## orthorhombic Sc₂Cu₂Ga₃ (Cmcm, #63)
DFT-r2SCAN results
Vzz at the Cu nucleus: -2.65 ×10²¹ V/m²
asymmetry parameter η of the Cu EFG tensor: 0.15
Cu quadrupolar coupling constant CQ (absolute value): 14.1 MHz
highest ν_NQR(Cu): 7.07 MHz

## tetragonal Sc₃RuPt₂ (P4/mmm, #123)
DFT-r2SCAN results
Vzz at the Ru nucleus: 2.97 ×10²¹ V/m²
asymmetry parameter η of the Ru EFG tensor: 0.00
Ru quadrupolar coupling constant CQ (absolute value): 33.0 MHz
highest ν_NQR(Ru): 9.91 MHz

## hexagonal CaRh₂Ga₉ (P6/mmm, #191)
DFT-r2SCAN results
Vzz at the Ca nucleus: -0.44 ×10²¹ V/m²
asymmetry parameter η of the Ca EFG tensor: 0.00
Ca quadrupolar coupling constant CQ (absolute value): 0.431 MHz
highest ν_NQR(Ca): 0.092 MHz

## orthorhombic K₂LiCrSe₄ (Fddd, #70)
r²SCAN+rVV10 results
Vzz at the K nucleus: 0.89 ×10²¹ V/m²
asymmetry parameter η of the K EFG tensor: 0.28
K quadrupolar coupling constant CQ (absolute value): 1.30 MHz
highest ν_NQR(K): 0.659 MHz
Vzz at the Li nucleus: -0.04 ×10²¹ V/m²
asymmetry parameter η of the Li EFG tensor: 0.23